Calculated properties

compound & symmetry & method & remark & mixing energy relative to Nb$_3$Co$_4$Ge$_4$ and Zr$_3$Co$_4$Ge$_4$ in the Immm structure [meV atom⁻¹] \\
\hline
ZrNb$_2$Co$_4$Ge$_4$ & Immm, orthorhombic & HISS & doubtful: it includes the strain energy of another functional's geometry & -1.453 \\